Calculated properties

| Compound | Space group | Case | Method | Remark | Result |
|---|---|---|---|---|---|
| tetragonal Ba2Bi | #129 | - | r2SCAN+rVV10 shifted to the HSE06 gap | - | refractive index extrapolated to infinite wavelength 3.61; ε_inf 13.0; n at 589 nm 3.48; zero-frequency electronic birefringence Δn(0) 0.056; Δn at 589 nm 0.646; direct-transition absorption onset at α = 1 × 10⁴ cm⁻¹ 0.67 eV |
| triclinic H9Ni2Zr4 | #2 | - | r2SCAN | - | bare Drude plasma energy 2.13 eV; minimum unscreened ħω_p over polarizations 1.94 eV; energy of the lowest plasmon mode 18.98 eV; percentage of solar radiation absorbed by an opaque slab 49 %; fraction of daylight transmitted by a 10-nm-thick film 29 %; spectral width of the indefinite-permittivity range 0.00 eV |
| monoclinic Bi2Cl2MgMnS4 | #12 | - | PET-OMat-S (machine-learned potential) | not the ground state | bulk modulus K 34 GPa |
| Ga(010) on ZrO2(101) (tetragonal zirconia structure) | - | - | r2SCAN+rVV10 with HSE06 band edges | - | Schottky barrier to the conduction band 1.85 eV |
| hexagonal Al5C3N | #194 | at a temperature of 300 K | r2SCAN | - | lattice heat conductivity 17 W/(m K); κL (isotopically pure) 17 W/(m K); lattice thermal conductivity at a grain size of 100 nm 11 W/(m K); lattice heat diffusivity 6.9 mm²/s; constant-volume heat capacity 2.43 MJ/(m³ K); heat-capacity-weighted relative anharmonic linewidth (% of phonon frequency) 1.8 |
| orthorhombic LaNi4Pd | #65 | - | PBEsol | - | atomic volume 14.5 Å³/atom |
| a-Sn-W-Al-O (cation ratio Sn:W:Al = 64:20:16) | - | - | r2SCAN with HSE06's shift | a learned potential made the glass | calculated Tauc-plot optical bandgap 3.411 eV; refractive index n at λ = 633 nm 1.977 |
| (1 2 1) orthorhombic antiperovskite Ca3GeO surface | #62 | top layer 4 Ca, then Ca | r2SCAN | The ionisation energy lies outside the usual range, so it may be wrong | energy separation of unfilled surface states below the conduction-band bottom 0.27 eV; tensile surface stress τ averaged over in-plane directions 0.8 N/m |
| SrAc2S2H4 | I4/mmm | - | PBEsol | - | bulk modulus K 62 GPa |
| rhombohedral CaO6RhSr3 | #167 | - | PBEsol+U | - | centre of the most intense infrared absorption band 472 cm^-1; intensity of the strongest infrared line 1702 km/mol; total infrared absorption intensity 7579 km/mol; highest polar LO phonon frequency 581 cm^-1 |
| monoclinic Ag5La4Rh2 | #10 | - | r2SCAN | - | small-sphere absorption in water over the 400–700 nm range 21 μm²/μm³; small-sphere absorption in water over the 700–1350 nm range 5.9 μm²/μm³ |
| rhombohedral In3O6Y | #146 | - | DD-RSH-CAM | - | calculated band gap 4.68 eV |
| orthorhombic CuGa2In4Rh5 | #59 | - | r2SCAN+rVV10 | - | D_calc 10.54 g/cc; decomposition energy ΔEd (compound minus competing phases) 85 meV atom⁻¹; cohesive energy 4.59 eV atom⁻¹; DOS(EF) 0.47 per eV per atom |
| (11-20) rhombohedral Ga7Te10 surface | #155 | top layer Te, then 2 Te and, on the other side, top layer 2 Te, then 2 Ga and Te | r2SCAN+rVV10 | - | mean E_surf 0.31 J m-2; energy separation of unfilled surface states below the conduction-band bottom 0.20 eV; average of the principal surface stresses (mean of both faces, tension positive) -0.1 N/m |
| monoclinic AgInTe3Zn | #8 | tellurium-site vacancy (VTe), 2a position (0.49, 0, 0.25), optimal growth conditions for forming this defect | r2SCAN+rVV10 with HSE06 band edges | further charges may be stable | defect formation energy at the valence band maximum (q = +2) 1.91 eV; defect formation energy at the valence band maximum (q = +1) 2.04 eV; defect formation energy at the valence band maximum (q = 0) 1.96 eV |
| monoclinic B4Fe3Mo | #6 | - | r2SCAN | - | atomic volume 8.9 Å³/atom |